Calculated properties

DFT-r2SCAN run on orthorhombic PtCu5Zn6 in #65 finished: reflectance (450 nm) = 46 %, reflectance (550 nm) = 73 %, reflectance (633 nm) = 89 %, reflectance (650 nm) = 90 %
DFT-r2SCAN run on Pd6Al in R-3m finished: reflectance (450 nm) = 55 %, reflectance (550 nm) = 61 %, reflectance (633 nm) = 64 %, reflectance (650 nm) = 65 %
DFT-r2SCAN run on hexagonal LaMg3Ag2 in #191 finished: reflectance (450 nm) = 64 %, reflectance (550 nm) = 70 %, reflectance (633 nm) = 73 %, reflectance (650 nm) = 74 %
DFT-r2SCAN run on orthorhombic SrPd2Au10 in #69 finished: reflectance (450 nm) = 49 %, reflectance (550 nm) = 55 %, reflectance (633 nm) = 59 %, reflectance (650 nm) = 60 %
DFT-r2SCAN run on hexagonal Cu2Au7 in #189 finished: reflectance (450 nm) = 53 %, reflectance (550 nm) = 61 %, reflectance (633 nm) = 69 %, reflectance (650 nm) = 72 %
DFT-r2SCAN run on tetragonal WNi9Si2 in #123 finished: reflectance (450 nm) = 58 %, reflectance (550 nm) = 61 %, reflectance (633 nm) = 65 %, reflectance (650 nm) = 65 %
DFT-r2SCAN run on tetragonal CaNiRuGa2 in #119 finished: reflectance (450 nm) = 49 %, reflectance (550 nm) = 54 %, reflectance (633 nm) = 56 %, reflectance (650 nm) = 56 %
DFT-r2SCAN run on VRu3Ga2 in P4/mmm finished: reflectance (450 nm) = 60 %, reflectance (550 nm) = 59 %, reflectance (633 nm) = 57 %, reflectance (650 nm) = 56 %
DFT-r2SCAN run on orthorhombic Cr2CoB2 in #71 finished: reflectance (450 nm) = 52 %, reflectance (550 nm) = 60 %, reflectance (633 nm) = 61 %, reflectance (650 nm) = 61 %
DFT-r2SCAN run on orthorhombic Ca3LaS4 in #65 finished: reflectance (450 nm) = 11 %, reflectance (550 nm) = 8 %, reflectance (633 nm) = 6 %, reflectance (650 nm) = 6 %
r2SCAN+rVV10 run on cubic La3Bi in #221 finished: reflectance (450 nm) = 42 %, reflectance (550 nm) = 56 %, reflectance (633 nm) = 67 %, reflectance (650 nm) = 67 %
DFT-r2SCAN run on orthorhombic Sc5ZrIr6 in #71 finished: reflectance (450 nm) = 33 %, reflectance (550 nm) = 45 %, reflectance (633 nm) = 58 %, reflectance (650 nm) = 59 %
DFT-r2SCAN run on tetragonal Sr2MgPt4Zn3 in #115 finished: reflectance (450 nm) = 51 %, reflectance (550 nm) = 61 %, reflectance (633 nm) = 62 %, reflectance (650 nm) = 61 %
DFT-r2SCAN run on monoclinic Cu2HgSnTeS3 in #8 finished: reflectance (450 nm) = 27 %, reflectance (550 nm) = 29 %, reflectance (633 nm) = 30 %, reflectance (650 nm) = 30 %
DFT-r2SCAN run on orthorhombic YNiAl3 in #62 finished: reflectance (450 nm) = 53 %, reflectance (550 nm) = 48 %, reflectance (633 nm) = 53 %, reflectance (650 nm) = 53 %
DFT-r2SCAN run on cubic MnNi4Pt in #216 finished: reflectance (450 nm) = 58 %, reflectance (550 nm) = 58 %, reflectance (633 nm) = 62 %, reflectance (650 nm) = 61 %
DFT-r2SCAN run on hexagonal Hf4AuAlN2 in #187 finished: reflectance (450 nm) = 50 %, reflectance (550 nm) = 48 %, reflectance (633 nm) = 54 %, reflectance (650 nm) = 56 %
r2SCAN+rVV10 run on orthorhombic SrPdBi3 in #31 finished: reflectance (450 nm) = 52 %, reflectance (550 nm) = 53 %, reflectance (633 nm) = 54 %, reflectance (650 nm) = 54 %
r2SCAN+rVV10 run on orthorhombic TlAg5Te4 in #71 finished: reflectance (450 nm) = 31 %, reflectance (550 nm) = 27 %, reflectance (633 nm) = 30 %, reflectance (650 nm) = 30 %
DFT-r2SCAN run on orthorhombic MgCu5In7 in #44 finished: reflectance (450 nm) = 78 %, reflectance (550 nm) = 79 %, reflectance (633 nm) = 81 %, reflectance (650 nm) = 81 %
DFT-r2SCAN run on orthorhombic Ti2AgGa3 in #44 finished: reflectance (450 nm) = 45 %, reflectance (550 nm) = 45 %, reflectance (633 nm) = 47 %, reflectance (650 nm) = 48 %
DFT-r2SCAN run on hexagonal Y3Pd2AgIn3 in #189 finished: reflectance (450 nm) = 47 %, reflectance (550 nm) = 54 %, reflectance (633 nm) = 54 %, reflectance (650 nm) = 53 %
DFT-r2SCAN run on hexagonal V4AuC2As in #187 finished: reflectance (450 nm) = 52 %, reflectance (550 nm) = 60 %, reflectance (633 nm) = 58 %, reflectance (650 nm) = 58 %
DFT-r2SCAN run on monoclinic Ni7In2GaAs2 in #12 finished: reflectance (450 nm) = 52 %, reflectance (550 nm) = 61 %, reflectance (633 nm) = 65 %, reflectance (650 nm) = 66 %